Computed values

- tetragonal MgBeGe2As4 (space group I-4, tetragonal): GGA-PBEsol cell volume 353.4 Å³, number of formula units Z 2
- Pd6Co (space group C2/m): HSE cell volume 206.6 Å³, number of formula units Z 2
- Au (space group Fm-3m): GGA-PBE unit cell volume 71.76 Å³, number of atoms in the cell 4
- monoclinic Ba3MoO6 (space group C2/m, monoclinic): PET-MAD-S 1.6 (machine-learned potential) unit cell volume (Z = 2) 337.2 Å³